First-principles data

Within AM05, L12 ErPt₃ is found to have a unit cell volume (Z = 1) of 65.48 Å³.

Within DFT (PBEsol), Ca₂RhCuGa (space group Imm2) is found to have a conventional cell volume (10 atoms) of 200.0 Å³ and a volume per atom of 20.00 Å³.

Within r2SCAN meta-GGA, Cs₂ThI₃Cl₃ (space group P2₁) is found to have a unit cell volume of 811.3 Å³ and a number of atoms in the cell of 18.

Within SevenNet-0 (machine-learned potential), Cs₂Sr₂BrCl₅ (space group I4/mmm) is found to have a unit cell volume of 770.1 Å³, a number of formula units Z of 2 and a volume per atom of 38.51 Å³.